First-principles data

Task: estimate the r2SCAN+U result for W4MoO12 in P1.
Answer: effective mass of electrons 0.81 m_e

Q: What does r2SCAN+rVV10 give for Ag2CdPdCl6 in P1?
A: The effective mass of electrons is 1.60 m_e.